First-principles data

GdTl (P4/mmm) by DFT (r2SCAN) => energy above the hull (EAH) 0.0 meV/atom, cohesion energy 3.53 eV atom⁻¹, density of states at the Fermi level 0.62 per eV per atom, bare Sommerfeld coefficient 2.90 mJ/(mol K²), density 10.95 g/cm^3, formation enthalpy with spin-orbit coupling -0.534 eV atom⁻¹
Nb2V2C3 (C2/m) by DFT (r2SCAN) => vibrational entropy at 50 K 3.5 J/(mol K), vibrational entropy at 100 K 21.0 J/(mol K), vibrational entropy at 200 K 68.6 J/(mol K), vibrational entropy at 298 K 112.7 J/(mol K), vibrational entropy at 600 K 213.5 J/(mol K), vibrational entropy at 1000 K 297.5 J/(mol K)
Al₃Ir₂NiTi₃ (P6̄2m) by DFT (r2SCAN) => energy above the hull (EAH) 21 meV/atom, cohesion energy 5.71 eV atom⁻¹, density of states at the Fermi level 0.18 per eV per atom, bare Sommerfeld coefficient 3.78 mJ/(mol K²), density 8.38 g/cm^3, formation enthalpy with spin-orbit coupling -0.853 eV atom⁻¹
As₂CoSc₆ (P6̄2m) by DFT (r2SCAN) => energy above the hull (EAH) 3 meV/atom, cohesion energy 4.65 eV atom⁻¹, density of states at the Fermi level 0.54 per eV per atom, bare Sommerfeld coefficient 11.52 mJ/(mol K²), density 4.48 g/cm^3
AgAl₂Ca₅ (I4/mcm) by DFT (r2SCAN) => energy above the hull (EAH) 44 meV/atom, cohesion energy 2.76 eV atom⁻¹, density of states at the Fermi level 0.73 per eV per atom, bare Sommerfeld coefficient 13.76 mJ/(mol K²), density 2.45 g/cm^3
N₄Sc₃V (P2/c) by PBEsol+DMFT => electronic specific heat coefficient 22.504 mJ/(mol K²)
AgCu₃Se₃ (R3̄) by DFT (r2SCAN) => energy above the hull (EAH) 36 meV/atom, cohesion energy 3.31 eV atom⁻¹, density of states at the Fermi level 0.65 per eV per atom, bare Sommerfeld coefficient 10.71 mJ/(mol K²), density 6.66 g/cm^3
InLuO₇Si₂ (C2) by DFT (PBEsol) => average ε∞ 3.401, coefficient of linear expansion at room temperature averaged over the three principal axes 1.830 ×10⁻⁶ K⁻¹, overall Grueneisen parameter (T = 300 K) 0.356, heat capacity at constant pressure (300 K) 190.2 J/(mol K), 298.15 K entropy 193.7 J/(mol K), mean long-wavelength refractive index 1.844
InNp2F8 (C2/m) by DFT (r2SCAN) => energy above the hull (EAH) 82 meV/atom, cohesion energy 5.32 eV atom⁻¹, density of states at the Fermi level 0.77 per eV per atom, bare Sommerfeld coefficient 20.0 mJ/(mol K²), density 7.07 g/cm^3, formation enthalpy with spin-orbit coupling -3.645 eV atom⁻¹
Cr₃FeO₈Zn₂ (R3̄m) by r2SCAN+U => vibrational entropy at 50 K 8 J/(mol K), vibrational entropy at 100 K 41 J/(mol K), vibrational entropy at 200 K 133 J/(mol K), vibrational entropy at 298 K 224 J/(mol K), vibrational entropy at 600 K 430 J/(mol K), vibrational entropy at 1000 K 599 J/(mol K)
Co₇FeNi₂ (P1̄) by DFT (r2SCAN) => energy above the hull (EAH) 59 meV/atom, cohesion energy 4.71 eV atom⁻¹, density of states at the Fermi level 0.86 per eV per atom, bare Sommerfeld coefficient 20.3 mJ/(mol K²), density 9.00 g/cm^3
AgAlAu₆Sr₂ (C2/m) by DFT (r2SCAN) => energy above the hull (EAH) 80 meV/atom, cohesion energy 3.58 eV atom⁻¹, density of states at the Fermi level 0.32 per eV per atom, bare Sommerfeld coefficient 7.5 mJ/(mol K²), density 10.49 g/cm^3, formation enthalpy with spin-orbit coupling -0.523 eV atom⁻¹
FeSi-type chromium monosilicide (CrSi) by DFT (r2SCAN) => vibrational entropy at 50 K 1.2 J/(mol K), vibrational entropy at 100 K 8.0 J/(mol K), vibrational entropy at 200 K 26.8 J/(mol K), vibrational entropy at 298 K 42.6 J/(mol K), vibrational entropy at 600 K 74.6 J/(mol K), vibrational entropy at 1000 K 99.4 J/(mol K); vs measured: standard entropy 43.9 J/(mol K) (298 K)
BaSr₂Te₃ (P3̄m1) by DFT (PBEsol) => 298.15 K entropy 284.40 J/(mol K)
La8NiAu2 (C2/m) by DFT (r2SCAN) => energy above the hull (EAH) 34 meV/atom, cohesion energy 4.28 eV atom⁻¹, density of states at the Fermi level 0.88 per eV per atom, bare Sommerfeld coefficient 22.9 mJ/(mol K²), density 7.86 g/cm^3, formation enthalpy with spin-orbit coupling -0.386 eV atom⁻¹
TiCo2Al3 (P4/mmm) by PBEsol+DMFT => electronic specific heat coefficient 10.122 mJ/(mol K²)